Computed values

Task: estimate the AM05 result for BiCrSrPbSe6 (space group F-43m) (remark: another spin order may be lower).
Answer: total spin moment per formula unit 2.44 μB